Calculated properties

| Formula | Space group | Case | Functional | Remark | Result |
|---|---|---|---|---|---|
| Zr3(AsO4)4(O2)2 | P-1 | - | r2SCAN | - | C11 85.6 GPa; C12 28.4 GPa; C13 32.5 GPa; C22 77.2 GPa; C23 17.4 GPa; C33 65.7 GPa |
| GaAl2P3 | C222_1 | (110) slab, film thickness 5.2 Å | r2SCAN+SOC | doubtful: it includes the strain energy of another functional's geometry | specific surface energy 1.14 J m-2 |
| TaAlB | Cmcm | - | r2SCAN | - | imaginary dielectric function ε_2 (interband only) at 3 eV 20; imaginary dielectric function ε_2 (interband only) at 5 eV 15 |
| Y3Mg3Pd2Au | P-62m | - | r2SCAN | - | computed energy gap including spin-orbit interaction 0.00 eV |
| Li3Ta3OS2F12 | Cc | - | r2SCANh | - | magnetic moment per atom 0.00 Bohr magnetons per atom |
| C12H9BrN2O2S | P-1 | - | r2SCAN+rVV10 | - | E_above_hull 297 meV/atom; energy of cohesion 5.05 eV atom⁻¹; calculated density 1.88 g/cc |
| lutetium oxide bromide (LuOBr) | - | atomically thin sheet | rVV10 | - | CBM depth below vacuum 3.50 eV |
| Fr2NbAt6 | I4/mmm | - | r2SCAN+rVV10 | - | average Bader volume of Fr 44.1 Å^3; average Bader volume of Nb 16.6 Å^3; average Bader volume of At 51.6 Å^3 |